Calculated properties

When the neutral V<sub>Cu</sub> defect in tetragonal Ti<sub>3</sub>Cu<sub>4</sub> [I4/mmm, no. 139] (Wyckoff position 4e at (0, 0, 0.43), Cu-rich limit) is calculated with r2SCAN, the ΔE<sub>f</sub> without atomic relaxation is 1.54 eV and the change in net magnetic moment is 0.3 μB.
We ran r2SCAN on the neutral V<sub>Pd</sub> defect in trigonal PdIrTeO<sub>6</sub> [P-31c, no. 163] (at the Pd-rich extreme) and found that its ΔE<sub>f</sub> without atomic relaxation is 1.90 eV and its change in net magnetic moment is -4 μB.
We ran r2SCAN+rVV10 on a neutral Ba vacancy in Ba3SbBO3 [P63/mmc] (site 4f at 1/3 2/3 0.61, Ba-rich) and found that its ΔE<sub>f</sub> without atomic relaxation is 5.89 eV and its change in net magnetic moment is 2 μB.
When the neutral V<sub>B</sub> defect in hexagonal LiBC [P6<sub>3</sub>/mmc, no. 194] (at the B-rich extreme) is calculated with r2SCAN, the ΔE<sub>f</sub> without atomic relaxation is 6.05 eV and the change in net magnetic moment is 1 μB.
We ran r2SCAN on the neutral V<sub>O</sub> defect in CaFe2O4-type CaGa<sub>2</sub>O<sub>4</sub> (4c site (0.08, 0.25, 0.57), under O-rich conditions) and found that its ΔE<sub>f</sub> without atomic relaxation is 5.91 eV and its change in net magnetic moment is 0.0 μB.
When the neutral V<sub>Zr</sub> defect in cubic Zr<sub>4</sub>Ni<sub>2</sub>N [Fd-3m, no. 227] (Wyckoff site 48f, x = 0.44, y = 0.12, z = 0.12, Zr-rich chemical potential) is calculated with r2SCAN, the ΔE<sub>f</sub> without atomic relaxation is 4.22 eV.
We ran r2SCAN on a neutral Sn vacancy in half-Heusler TaCoSn [F-43m] (Sn-rich) and found that its ΔE<sub>f</sub> without atomic relaxation is 5.81 eV.
We ran r2SCAN on the neutral V<sub>Zr</sub> defect in hexagonal Hf<sub>2</sub>ZrCu<sub>6</sub> [P6/mmm, no. 191] (at the Zr-rich extreme) and found that its ΔE<sub>f</sub> without atomic relaxation is 3.18 eV and its change in net magnetic moment is 0.0 μB.
We ran r2SCAN on the neutral V<sub>La</sub> defect in tetragonal LaAlGe [I4<sub>1</sub>md, no. 109] (at the La-rich extreme) and found that its ΔE<sub>f</sub> without atomic relaxation is 4.22 eV.
When the neutral V<sub>F</sub> defect in tetragonal BaZnPF [P4/nmm, no. 129] (at the F-rich extreme) is calculated with r2SCAN, the ΔE<sub>f</sub> without atomic relaxation is 6.24 eV.
We ran r2SCAN+U on the neutral Vac<sub>H</sub> defect in orthorhombic KV(HPO<sub>3</sub>)<sub>2</sub> [Cmc2<sub>1</sub>, no. 36] (4a site (0, 0.17, 0.55), H-rich conditions) and found that its ΔE<sub>f</sub> without atomic relaxation is 1.71 eV and its change in net magnetic moment is 1 μB.
When the neutral V<sub>C</sub> defect in alpha-Ti<sub>3</sub>AlC<sub>2</sub> (at the C-rich extreme) is calculated with r2SCAN, the ΔE<sub>f</sub> without atomic relaxation is 3.02 eV and the change in net magnetic moment is 0.0 μB.
We ran r2SCAN on a neutral O vacancy in CaSeO4 [Cmce] (site 8f at 0 0.04 0.79, O-rich) and found that its ΔE<sub>f</sub> without atomic relaxation is 1.97 eV and its change in net magnetic moment is 0.0 μB.
We ran r2SCAN+rVV10 on the neutral V<sub>S</sub> defect in monoclinic Bi<sub>2</sub>In<sub>4</sub>S<sub>9</sub> [P2<sub>1</sub>/m, no. 11] (Wyckoff position 2e at (0.37, 0.25, 0.26), S-rich limit) and found that its ΔE<sub>f</sub> without atomic relaxation is 3.02 eV and its change in net magnetic moment is 0.0 μB.
When a neutral Sr vacancy in LiSr3IrO6 [C2/c] (site 4e at 0 0.39 0.25, Sr-rich) is calculated with r2SCAN, the ΔE<sub>f</sub> without atomic relaxation is 7.43 eV and the change in net magnetic moment is 0.0 μB.
When a neutral O vacancy in Hf3GeO8 [I-42m] (site 8i at 0.21 0.21 0.41, O-rich) is calculated with r2SCAN, the ΔE<sub>f</sub> without atomic relaxation is 5.42 eV and the change in net magnetic moment is 0.0 μB.
We ran r2SCAN on the neutral V<sub>Al</sub> defect in orthorhombic AlF<sub>3</sub> [Cmcm, no. 63] (8d site (0.25, 0.25, 0), Al-rich conditions) and found that its ΔE<sub>f</sub> without atomic relaxation is 19.65 eV and its change in net magnetic moment is 3 μB.
When the neutral V<sub>Ga</sub> defect in monoclinic Ag<sub>2</sub>Ga<sub>2</sub>SeS<sub>3</sub> [C2, no. 5] (at the Ga-rich extreme) is calculated with r2SCAN, the ΔE<sub>f</sub> without atomic relaxation is 5.07 eV and the change in net magnetic moment is 1 μB.
We ran r2SCAN on the neutral V<sub>B</sub> defect in orthorhombic MoCoB [Pnma, no. 62] (at the B-rich extreme) and found that its ΔE<sub>f</sub> without atomic relaxation is 2.99 eV.
When the neutral V<sub>N</sub> defect in rhombohedral MgCN<sub>2</sub> [R-3m, no. 166] (at the N-rich extreme) is calculated with r2SCAN, the ΔE<sub>f</sub> without atomic relaxation is 4.85 eV and the change in net magnetic moment is 1 μB.
When a neutral Zr vacancy in HfZr4N [C2/c] (site 8f at 0.1 0.41 0.95, Zr-rich) is calculated with r2SCAN, the ΔE<sub>f</sub> without atomic relaxation is 3.50 eV.
We ran r2SCAN on the neutral V<sub>La</sub> defect in tetragonal LaRu<sub>2</sub>Al<sub>2</sub>B [P4/mmm, no. 123] (at the La-rich extreme) and found that its ΔE<sub>f</sub> without atomic relaxation is 4.59 eV and its change in net magnetic moment is 0.0 μB.
We ran r2SCAN on a neutral Ir vacancy in Ir3Si4 [Pnma] (site 4c at 0.18 0.25 0.0, Ir-rich) and found that its ΔE<sub>f</sub> without atomic relaxation is 3.71 eV and its change in net magnetic moment is 0.0 μB.
When the neutral V<sub>Se</sub> defect in monoclinic Cd<sub>2</sub>Zn<sub>2</sub>TeSe<sub>3</sub> [C2, no. 5] (Wyck. 2b, frac. coords. 0 0.74 0.5, Se-rich environment) is calculated with r2SCAN+rVV10, the ΔE<sub>f</sub> without atomic relaxation is 4.18 eV and the change in net magnetic moment is 0.0 μB.